Calculated properties

With r2SCAN meta-GGA, we obtain for monoclinic PbZrP2O8 (C2/m) a unit-cell volume of 340.5 Å³ and a number of atoms in the cell of 24.